1. CsTcO2HF2 in Pbcm, #57: DFT-r2SCAN total spin moment 0.00 μB/formula unit
2. Ni3Rh3Al2 in Pmmm: DFT-r2SCAN (remark: another spin order may be lower) total spin moment 2.74 μB/formula unit
3. H2Si2O3 in R-3: r2SCAN+D4 total spin moment 0.00 μB/formula unit
4. pyrite-type RuS2 in Pa-3: DFT-r2SCAN total spin moment 0.00 μB/formula unit
5. intermetallic Mg2Zr6Pt in I4/mmm, #139: DFT-r2SCAN total spin moment 0.00 μB/formula unit
6. thallium yttrium vanadium chloride (TlYVCl6) in P-31c, #163: r2SCAN+U+rVV10 total spin moment 0.00 μB/formula unit
7. Ca12Si3O20H4 in P4/n, #85: DFT-PBEsol total spin moment 0.00 μB/formula unit
8. calcium tin iodide (Ca3SnI2) in P3_112, #151: r2SCAN+rVV10 total spin moment 0.00 μB/formula unit
9. intermetallic MnIrZn4 in Immm, #71: DFT-r2SCAN (remark: not the ground state) total spin moment 4.18 μB/formula unit
10. CsNO3-II: r2SCAN+rVV10 total spin moment 0.00 μB/formula unit
11. SbSiSe4 in P-1, #2: r2SCAN+rVV10 total spin moment 0.00 μB/formula unit
12. ZrTe2Se in P21/m: r2SCAN+rVV10 total spin moment 0.00 μB/formula unit
13. Pd2Bi5Ge3Sb5O30 in C2, #5: r2SCAN+rVV10 total spin moment 0.00 μB/formula unit
14. SrHo2PtO5 in P4/mbm: DFT-r2SCAN (remark: 4f moments left out) total spin moment 0.00 μB/formula unit
15. intermetallic Fe8Co in I4/mmm, #139: DFT-PBEsol total spin moment 20.03 μB/formula unit
16. NbI2Cl3 in P-1, #2: r2SCAN+rVV10 total spin moment 0.00 μB/formula unit